* LaY2Mg3Rh2Pt (Amm2): r2SCAN La 5d partial density of states at the Fermi level per eV per La atom 0.88, La 4f partial density of states at the Fermi level per eV per La atom 0.11, Y 4d partial density of states at the Fermi level per eV per Y atom 0.86, Rh 4d partial density of states at the Fermi level per eV per Rh atom 0.30, Pt 5d partial density of states at the Fermi level per eV per Pt atom 0.12
* Nd4Bi3 (I-43d): r²SCAN+rVV10 Nd 5d partial density of states at the Fermi level per eV per Nd atom 1.23, Bi 6s partial density of states at the Fermi level per eV per Bi atom 0.008, Bi 6p partial density of states at the Fermi level per eV per Bi atom 0.11
* Sc4HfAl5 (P4/mmm): r2SCAN Sc 3d partial density of states at the Fermi level per eV per Sc atom 0.81, Hf 5d partial density of states at the Fermi level per eV per Hf atom 0.90, Al 3p partial density of states at the Fermi level per eV per Al atom 0.25
* NbIr6Al5 (Immm): r2SCAN Nb 4d partial density of states at the Fermi level per eV per Nb atom 0.42, Ir 5d partial density of states at the Fermi level per eV per Ir atom 0.24, Al 3p partial density of states at the Fermi level per eV per Al atom 0.097
* Co7Rh (P-6m2): r2SCAN Co 3d partial density of states at the Fermi level per eV per Co atom 0.68, Rh 4d partial density of states at the Fermi level per eV per Rh atom 0.47
* BaSrGaSi (Amm2): r2SCAN Ba 5d partial density of states at the Fermi level per eV per Ba atom 0.37, Sr 4d partial density of states at the Fermi level per eV per Sr atom 0.45, Ga 4s partial density of states at the Fermi level per eV per Ga atom 0.013, Ga 4p partial density of states at the Fermi level per eV per Ga atom 0.61, Si 3p partial density of states at the Fermi level per eV per Si atom 0.24
* Ti12NiZn3 (P4/mmm): r2SCAN Ti 3d partial density of states at the Fermi level per eV per Ti atom 1.10, Ni 3d partial density of states at the Fermi level per eV per Ni atom 0.62, Zn 3d partial density of states at the Fermi level per eV per Zn atom 0.022
* Chevrel phase CaMo6S8: r2SCAN Ca 3d partial density of states at the Fermi level per eV per Ca atom 0.14, Mo 4d partial density of states at the Fermi level per eV per Mo atom 1.15, S 3p partial density of states at the Fermi level per eV per S atom 0.34
* MgPtGa (P6_3/mmc): r2SCAN Pt 5d partial density of states at the Fermi level per eV per Pt atom 0.20, Ga 4s partial density of states at the Fermi level per eV per Ga atom 0.079, Ga 4p partial density of states at the Fermi level per eV per Ga atom 0.42
* Cm4NiRh3 (Pmm2): r2SCAN curium 6d projected DOS at the Fermi energy per eV per curium atom 0.39, curium 5f projected DOS at the Fermi energy per eV per curium atom 0.064, Ni 3d partial density of states at the Fermi level per eV per Ni atom 0.26, Rh 4d partial density of states at the Fermi level per eV per Rh atom 0.21
* Pd7CuAg4 (P-3m1): r2SCAN Pd 4d partial density of states at the Fermi level per eV per Pd atom 1.02, Cu 3d partial density of states at the Fermi level per eV per Cu atom 0.13, Ag 4d partial density of states at the Fermi level per eV per Ag atom 0.059
* cubic double perovskite Ba2YIrO6: r2SCAN Ba 5d partial density of states at the Fermi level per eV per Ba atom 0.059, Y 4d partial density of states at the Fermi level per eV per Y atom 0.10, Ir 5d partial density of states at the Fermi level per eV per Ir atom 1.64, O 2p partial density of states at the Fermi level per eV per O atom 0.18
* Sc4Zn3Sn (R-3m): r2SCAN Sc 3d partial density of states at the Fermi level per eV per Sc atom 1.14, Zn 3d partial density of states at the Fermi level per eV per Zn atom 0.019, Sn 5s partial density of states at the Fermi level per eV per Sn atom 0.013, Sn 5p partial density of states at the Fermi level per eV per Sn atom 0.053
* La2Mn3FeGe4 (P-4m2): r2SCAN La 5d partial density of states at the Fermi level per eV per La atom 0.47, La 4f partial density of states at the Fermi level per eV per La atom 0.046, Mn 3d partial density of states at the Fermi level per eV per Mn atom 0.30, Fe 3d partial density of states at the Fermi level per eV per Fe atom 0.68, Ge 4s partial density of states at the Fermi level per eV per Ge atom 0.014, Ge 4p partial density of states at the Fermi level per eV per Ge atom 0.12
* Sc4NBrCl4 (C2/m): r2SCAN Sc 3d partial density of states at the Fermi level per eV per Sc atom 0.15, N 2p partial density of states at the Fermi level per eV per N atom 0.005, Br 4p partial density of states at the Fermi level per eV per Br atom 0.007, Cl 3p partial density of states at the Fermi level per eV per Cl atom 0.005
* Pd2CuGa6 (P-3m1): r2SCAN Pd 4d partial density of states at the Fermi level per eV per Pd atom 0.16, Cu 3d partial density of states at the Fermi level per eV per Cu atom 0.073, Ga 4s partial density of states at the Fermi level per eV per Ga atom 0.065, Ga 4p partial density of states at the Fermi level per eV per Ga atom 0.30